Computed values

At the DFT-r2SCAN level, ruthenium-99 Mössbauer spectra of Y2NbRu5B2 in P4/mbm, No. 127 shows a mean isomer shift δ with respect to metallic ruthenium of -0.17 mm/s.